r2SCAN with HSE06 band edges predicts that zircon-type lutetium orthovanadate (remark: only lower bounds) has an n-type Fermi-level limit below the conduction band edge of -0.82 eV. r2SCAN+rVV10 with HSE06 band edges predicts that Ga2TeS2 (space group No. 9) has an n-type Fermi-level limit below the conduction band edge of 0.27 eV.